Formula & Symmetry & System & Theory & Workfunction [eV] \\
\hline
DyCoC & P42/mmc & (100) surface, ending in Dy2C over Co2C & r2SCAN meta-GGA & 3.41 \\
(021) Ca₃Ni₃Zn surface & Cmcm & nonmagnetic calculation & r²SCAN+rVV10 & 2.89 \\